Calculated properties

[r²SCAN+rVV10] cesium chromium chloride (Cs2CrCl6) (Fm-3m): unit-cell volume = 1026 Å³, number of formula units Z = 4
[rev-vdW-DF2] HfNbS3Te (P3m1): volume of the conventional unit cell (Z = 1) = 132.5 Å³
[MACE-MPA-0+D3(BJ) (machine-learned potential)] strontium hafnium zirconium oxide (Sr4HfZr3O12) (P4/m): volume of the unit cell = 280.9 Å³, number of atoms in the cell = 20, volume per atom = 14.04 Å³
[GGA-PBEsol] AlGa3PAs2Sb (P1): conventional cell volume = 187.6 Å³, number of formula units Z = 1
[r²SCAN] CsKNa2Hg4P4 (I4mm): unit cell volume = 652.0 Å³, number of formula units Z = 2
[optB86b-vdW] WMn2 (Fd-3m): cell volume V = 291.6 Å³, number of atoms in the cell = 24, volume per atom = 12.15 Å³
[AM05] Ag7PbP3S12 (P2_1/c): cell volume = 1961 Å³, number of atoms in the cell = 92
[PET-OMat-S (machine-learned potential)] Ti6GaPb (P-6m2): unit-cell volume (8 atoms) = 140.7 Å³, volume per atom = 17.59 Å³
[r²SCAN] francium rubidium fluoride (Fr2Rb3F6) (C2/m): cell volume = 596.6 Å³, number of formula units Z = 2
[GGA-PBEsol] Pd8Ge (I4/mmm): cell volume V (Z = 2) = 260.5 Å³
[r²SCAN] cesium potassium nickel phosphide (CsKNiP2) (Cmcm): conventional cell volume (Z = 4) = 529.4 Å³
[optB88-vdW] Ga5AlAs5Bi (P3m1): unit cell volume (Z = 1) = 307.2 Å³, volume per atom = 25.60 Å³